Calculated properties

[r²SCAN+rVV10] CdGeBi2 [I-42d, tetragonal]: L* = 72, a* coordinate in CIELAB color space = -6, b* coordinate in CIELAB colour space = 1, C* = 6